Simulation summary

Task: estimate the MACE-MPA-0 (machine-learned potential) result for Y5La3Sb8 (space group No. 166).
Answer: unit-cell volume (hexagonal axes, Z = 3) 1533 Å³

Q: What does DFT-r2SCAN give for YThB4 (space group No. 71)?
A: The cell volume V (12 atoms) is 155.9 Å³ and the volume per atom is 12.99 Å³.

Q: What does DFT-r2SCAN give for Sm3GaO6 (space group No. 36)?
A: The unit-cell volume is 570.0 Å³ and the number of formula units Z is 4.

Task: estimate the DFT-r2SCAN result for Mn2CoZnN (space group P4/mmm).
Answer: cell volume V (Z = 1) 58.25 Å³ and volume per atom 11.65 Å³

Q: What does MS2 give for NbW (space group No. 65)?
A: The unit cell volume (4 atoms) is 66.20 Å³.

Task: estimate the DFT-PBE result for pyrite-type MnTe2 (space group Pa-3).
Answer: unit cell volume 289.3 Å³ and number of formula units Z 4

Task: estimate the DFT-HSE06 result for LuFeSi (space group P4/nmm).
Answer: unit-cell volume 99.56 Å³ and number of atoms in the cell 6

Task: estimate the DFT-r2SCAN result for TiCo3 (space group No. 194) (remark: doubtful).
Answer: cell volume V 185.0 Å³ and number of formula units Z 4

Q: What does PET-OMat-S (machine-learned potential) give for Ni8PI (space group No. 81)?
A: The cell volume is 125.4 Å³ and the number of atoms in the cell is 10.

Q: What does r²SCAN+D4 give for Nowotny–Juza lithium zinc phosphide?
A: The cell volume (Z = 4) is 183.5 Å³.

Q: What does OFR2 give for Ti3W (space group No. 38)?
A: The volume of the conventional unit cell is 131.1 Å³ and the number of formula units Z is 2.

Task: estimate the rVV10 result for C6H9N3S2 (space group No. 4).
Answer: unit-cell volume (Z = 2) 462.0 Å³

Task: estimate the DFT-r2SCAN result for Co2Pt4CuAl (space group No. 8).
Answer: volume of the conventional unit cell 221.1 Å³, number of atoms in the cell 16 and volume per atom 13.82 Å³

Q: What does DFT-PBEsol give for Ca2Si2As3Br3 (space group No. 8)?
A: The conventional cell volume is 536.3 Å³ and the number of formula units Z is 2.

Task: estimate the PET-OMat-S (machine-learned potential) result for ilmenite cobalt(II) titanate.
Answer: volume of the conventional unit cell (hexagonal axes, Z = 6) 316.4 Å³

Task: estimate the DFT-PBEsol result for La2Ni8AlSi (space group Immm).
Answer: unit cell volume 338.3 Å³ and number of atoms in the cell 24

Q: What does PET-MAD-S 1.6 (machine-learned potential) give for TaNb5 (space group No. 10)?
A: The cell volume is 109.4 Å³ and the number of formula units Z is 1.

Task: estimate the DFT-PBEsol result for Zr2GaS4 (space group P2/m).
Answer: unit cell volume 159.3 Å³, number of atoms in the cell 7 and volume per atom 22.75 Å³

Task: estimate the DFT-r2SCAN result for ZrNb5C4 (space group No. 156).
Answer: volume of the conventional unit cell 137.8 Å³ and number of formula units Z 1

Q: What does DFT-r2SCAN give for B2 PdBe?
A: The volume of the unit cell is 22.26 Å³ and the number of formula units Z is 1.

Task: estimate the SevenNet-l3i5 (machine-learned potential) result for CuHg2GaS4 (space group No. 40).
Answer: conventional cell volume (Z = 4) 728.6 Å³ and volume per atom 22.77 Å³

Task: estimate the DFT-HSE06 result for V2NbRu (space group No. 123).
Answer: volume of the conventional unit cell (4 atoms) 56.47 Å³

Q: What does DFT-PBEsol give for SrSiN2 (space group I-42d)?
A: The cell volume is 208.8 Å³, the number of formula units Z is 4 and the volume per atom is 13.05 Å³.

Task: estimate the r²SCAN+rVV10 result for B2O2S (space group No. 1).
Answer: volume of the unit cell (10 atoms) 138.6 Å³

Task: estimate the DFT-PBEsol result for Sn3P4 (space group P-43m).
Answer: unit cell volume (7 atoms) 169.4 Å³ and volume per atom 24.20 Å³

Q: What does DFT (LDA) give for ScAlN2 (space group No. 164)?
A: The unit-cell volume (12 atoms) is 114.5 Å³.

Task: estimate the DFT-PBEsol result for ZrAl2Ge (space group I4/mmm).
Answer: unit cell volume (Z = 2) 136.4 Å³

Task: estimate the DFT-r2SCAN result for Mo3W5 (space group No. 5).
Answer: cell volume V 252.9 Å³, number of atoms in the cell 16 and volume per atom 15.80 Å³

Q: What does DFT-PBEsol give for WMoSi4 (space group No. 12)?
A: The conventional cell volume is 160.4 Å³ and the number of formula units Z is 2.

Q: What does MACE-MPA-0 (machine-learned potential) give for Be2Al3GaO8 (space group No. 6)?
A: The conventional cell volume is 152.4 Å³, the number of formula units Z is 1 and the volume per atom is 10.88 Å³.

Q: What does MACE-MPA-0 (machine-learned potential) give for Pt3NiGeSi3 (space group No. 6)?
A: The unit cell volume is 119.1 Å³ and the number of atoms in the cell is 8.

Q: What does DFT-r2SCAN give for SrH(OH) (space group No. 11)?
A: The conventional cell volume (Z = 2) is 112.9 Å³.